Computed values

- C8H8N18O8 in P-1: r2SCAN+rVV10 shifted to the HSE06 gap refractive index at 589 nm (at 40° from b) 1.45, refractive index at 589 nm (at 35° from a) 2.05, refractive index at 589 nm (at 19° from c) 2.18
- MnIn2AlS6 in C2/c, at 300 K: DFT-r2SCAN frequency below which heat is carried in 100 nm grains (50%) 37 cm-1, frequency below which heat is carried in 100 nm grains (90%) 141 cm-1
- ScNb31N32 in Pm-3m: DFT-PBEsol magnetic moment 0.00 μB/atom
- SbNS2Cl6 in Immm, No. 71: DFT-HSE06 calculated band gap 2.59 eV
- CuMgScSe3 in P21/m: DFT-r2SCAN distance to the next valence band 0.30 eV
- YScMg2B2 in P-4m2, No. 115: DFT-r2SCAN magnetic moment 0.00 μB/atom
- AgGaP2S6 in C2, No. 5: r2SCAN+D3(BJ) formation energy -0.47 eV/atom
- LaV0.125Ti0.875O3 in P2_1/c, No. 14, configurationally random alloy: r2SCAN+U mixing energy -4.3 meV/atom, interaction parameter -0.195 eV per shared site, density 6.21 g/cm³, volume above Vegard's law 0.1 %
- denningite-type CuMnTe4O10: r2SCAN+U and HSE06 static dielectric constant 13.9
- YAs2P in Pm, No. 6: DFT-r2SCAN formation energy -0.86 eV/atom
- BaTiN2 in P4/nmm: r2SCAN+rVV10 formation energy -1.60 eV/atom
- KBa7Sc4Nb4O24 in P-43m, No. 215: DFT-r2SCAN shear modulus 95 GPa, Young's modulus 238 GPa